Calculated properties

Within DFT (PBEsol), the Fe-Co-Au compound FeCoAu2 in P4/mmm (compare: mixture) is found to have a band gap calculated with the PBEsol functional of 0.00 eV.